Simulation summary

According to r2SCAN, Be2CaN2 (I4/mcm, no. 140) has an electron effective mass for density of states calculations of 0.91 m_0, a conduction-band effective DOS at room temperature of 2.2e+19 cm⁻³, an energy distance from the lowest conduction band to the next of 1.91 eV, a hole eff. mass of 2.5 m_0, a valence band DOS mass of 4.7 m_0 and a valence band effective density of states N_v at room temperature of 2.6e+20 cm⁻³.

At the r²SCAN+rVV10 level, SnBaS2 (Pm, no. 6) shows an electron effective mass for density of states calculations of 0.63 m_0, a conduction-band effective DOS at room temperature of 1.3e+19 cm⁻³, an energy distance from the lowest conduction band to the next of 1.35 eV, a hole eff. mass of 0.39 m_0, a valence band DOS mass of 0.53 m_0 and a valence band effective density of states N_v at room temperature of 9.6e+18 cm⁻³.

According to r2SCAN, MgAs2O4 (P42/mbc) has an electron effective mass for density of states calculations of 1.1 m_0, a conduction-band effective DOS at room temperature of 2.9e+19 cm⁻³, an energy distance from the lowest conduction band to the next of 0.22 eV, a hole eff. mass of 2.1 m_0, a valence band DOS mass of 5.7 m_0 and a valence band effective density of states N_v at room temperature of 3.4e+20 cm⁻³.

According to r²SCAN+U, NiLiNa2Cl6 (P1, no. 1) has an electron effective mass for density of states calculations of 8.5 m_0, a conduction-band effective DOS at room temperature of 6.3e+20 cm⁻³, an energy offset to the CBM of the other spin channel of 1.90 eV, a hole eff. mass of 2.8 m_0, a valence band DOS mass of 2.9 m_0 and a valence band effective density of states N_v at room temperature of 1.3e+20 cm⁻³.

According to r²SCAN+U, CrFeSr2O6 (P1, no. 1) has an electron effective mass for density of states calculations of 6.1 m_0, a conduction-band effective DOS at room temperature of 3.8e+20 cm⁻³, an energy offset of the next same-spin conduction band of 0.06 eV, a hole eff. mass of 5.4 m_0, a valence band DOS mass of 5.6 m_0 and a valence band effective density of states N_v at room temperature of 3.3e+20 cm⁻³.

According to r2SCAN, AlGaNa2S4 (I-4, no. 82) has an electron effective mass for density of states calculations of 0.33 m_0, a conduction-band effective DOS at room temperature of 4.7e+18 cm⁻³, an energy distance from the lowest conduction band to the next of 0.66 eV, a hole eff. mass of 1.0 m_0, a valence band DOS mass of 1.0 m_0 and a valence band effective density of states N_v at room temperature of 2.6e+19 cm⁻³.

According to r²SCAN+rVV10, Na3PrI6 (C2) has an electron effective mass for density of states calculations of 3.2 m_0, a conduction-band effective DOS at room temperature of 1.5e+20 cm⁻³, an energy distance from the lowest conduction band to the next of 0.03 eV, a hole eff. mass of 1.6 m_0, a valence band DOS mass of 2.2 m_0 and a valence band effective density of states N_v at room temperature of 8.3e+19 cm⁻³.